Calculated properties

r2SCAN+D3(BJ) predicts that L12 Ag<sub>3</sub>Mg (#221) has an enthalpy of formation of -0.1 eV atom⁻¹.